- orthorhombic MnPd4CuNi3 (Fmm2): DFT-r2SCAN (remark: another spin order may be lower) total spin moment 7.37 μB per formula unit
- orthorhombic Ca2BN (Cmcm): DFT-r2SCAN total magnetic moment 0.00 μB per formula unit
- trigonal Tl2Se (P-3m1): rev-vdW-DF2 total magnetic moment 0.00 μB per formula unit
- rhombohedral PdCo3 (R-3m): DFT-PBE total magnetic moment per formula unit 5.39 μB
- triclinic FeIrSeCl5 (P-1): r2SCAN+U+rVV10 (remark: the magnetic order is undecided) total magnetic moment per formula unit 0.00 μB
- CsNa2Sb (Pmmn): HSE06+D3 total magnetic moment 0.00 μB per formula unit
- ZnNiF5 (C2/c): r2SCAN+U net moment 0.00 μB/formula unit
- Hg2GeTe3Se (P-4): DFT-r2SCAN net magnetic moment 0.00 μB per formula unit